We ran LDA on KLiNb2O6 (space group R3, rhombohedral) and found that its unit cell volume (hexagonal axes) is 422.0 Å³ and its number of formula units Z is 3.
We ran r2SCAN+rVV10 on NbSBr (space group R3m, rhombohedral) and found that its unit cell volume (hexagonal axes) is 803.9 Å³ and its number of formula units Z is 12.
We ran MACE-MPA-0 (machine-learned potential) on NbMn4Pb (space group F-43m, cubic) and found that its unit cell volume is 332.7 Å³ and its number of formula units Z is 4.
We ran r2SCAN+rVV10 on Ba2BiH (space group Pnma, orthorhombic) and found that its unit cell volume (16 atoms) is 504.5 Å³.
When ZrSn5N8 (space group R-3m, rhombohedral) is calculated with AM05, the unit cell volume (hexagonal axes) is 557.8 Å³ and the number of formula units Z is 3.
We ran SevenNet-l3i5 (machine-learned potential) on Mn6NO (space group R-3, rhombohedral) (remark: not the ground state) and found that its unit cell volume (hexagonal axes, Z = 3) is 280.4 Å³.
When reedmergnerite (NaSi3BO8) is calculated with r²SCAN, the unit cell volume is 294.1 Å³ and the number of formula units Z is 2.
We ran r²SCAN on Pd5AuAs (space group P4/mmm) and found that its unit cell volume (7 atoms) is 111.7 Å³.